| Compound | Symmetry | Functional | Result |
|---|---|---|---|
| Y2Ir3Si4 | Cmce | r2SCAN meta-GGA | unit-cell volume 585.0 Å³; number of formula units Z 4 |
| ceria (CeO2) | Fm-3m | DFT (PBEsol) | cell volume 159.0 Å³; number of atoms in the cell 12 |
| Al6PN5 | P31m | PET-OMAD-S (machine-learned potential) | cell volume 140.8 Å³; number of formula units Z 1 |
| LiBa3Pd | P63/mmc | r²SCAN+rVV10 | volume of the conventional unit cell 461.2 Å³; number of atoms in the cell 10 |
| CsRb4CuO2Se | P4/mmm | r²SCAN+rVV10 | cell volume V 284.0 Å³; number of formula units Z 1; volume per atom 31.56 Å³ |
| Eu4SrBr10 | R-3m | PBE+U | unit-cell volume (hexagonal axes) 1543 Å³; number of atoms in the cell 45 |
| PbSiC | Imm2 | DFT (PBEsol) | conventional cell volume (12 atoms) 223.0 Å³ |
| ZrTi3O8 | Pm | DFT (PBEsol) | unit-cell volume 209.8 Å³; number of atoms in the cell 12 |
| SrTiN2 | P4/nmm | r2SCAN meta-GGA | unit cell volume (Z = 2) 116.0 Å³ |
| Hg2Ni2OF6 | Fd-3m | r²SCAN+U | volume of the conventional unit cell (Z = 8) 1113 Å³ |
| Ge3Si5 | Amm2 | GFN1-xTB (tight binding) | volume of the conventional unit cell 365.3 Å³; number of formula units Z 2; volume per atom 22.83 Å³ |
| double perovskite Sr2InNbO6 | P21/c | PBE0 | cell volume V 266.6 Å³; number of formula units Z 2 |
| In10RhS10 | Pbam | r²SCAN+rVV10 | volume of the unit cell (Z = 2) 1022 Å³ |
| AuBiS2 | P3m1 | DFT (PBE) | unit cell volume (Z = 1) 112.6 Å³ |
| BiCuTe2 | Pnma | r²SCAN+rVV10 | cell volume V 474.7 Å³; number of formula units Z 4 |
| K2HfCu2S4 | C2/m | r2SCAN meta-GGA | conventional cell volume 369.1 Å³; number of atoms in the cell 18 |
| Zn5Se4S | I-4 | r²SCAN+rVV10 | cell volume 436.0 Å³; number of atoms in the cell 20 |
| Zr16AlSi7 | I422 | r2SCAN meta-GGA | cell volume 940.8 Å³; number of atoms in the cell 48 |
| InGa3P4 | P-4m2 | DFT-LDA | unit cell volume 166.1 Å³; number of formula units Z 1; volume per atom 20.76 Å³ |
| CuAu-ordered Ga2AsP | P-4m2 | DFT (PBEsol) | unit cell volume (4 atoms) 87.13 Å³ |
| LiCuZrTe3 | C2/m | r²SCAN+rVV10 | unit-cell volume (Z = 4) 625.4 Å³; volume per atom 26.06 Å³ |
| Magnéli phase V5O9 | - | r2SCAN meta-GGA | unit cell volume 279.2 Å³; number of formula units Z 2 |
| Ga2AlAsS3 | Cm | SevenNet-0 (machine-learned potential) | volume of the conventional unit cell 323.8 Å³; number of atoms in the cell 14 |
| Ga3B2P5 | Imm2 | DFT (PBEsol) | unit cell volume (Z = 2) 325.3 Å³ |
| Hf2TiIrO8 | Cmm2 | r2SCAN meta-GGA | conventional cell volume 278.0 Å³; number of formula units Z 2 |
| ScZrIn | P63/mmc | DFT (PBEsol) | volume of the conventional unit cell 130.5 Å³; number of atoms in the cell 6 |
| 1T-TiSe2 | P-3m1 | PBE+D3(BJ) | volume of the unit cell 61.38 Å³; number of formula units Z 1 |
| layered LiCoO2 | R-3m | DFT-LDA | unit-cell volume (hexagonal axes, 12 atoms) 92.66 Å³ |
| WNb | Cmmm | DFT (PBEsol) | cell volume 65.58 Å³; number of atoms in the cell 4 |
| HfWO5 | I4mm | DFT (PBEsol) | unit-cell volume (14 atoms) 268.6 Å³ |
| C | Fd-3m | DFT (PBE) | cell volume V (8 atoms) 45.60 Å³ |
| Sc2AlGaO6 | Cm | SevenNet-l3i5 (machine-learned potential) | unit cell volume 226.1 Å³; number of formula units Z 2 |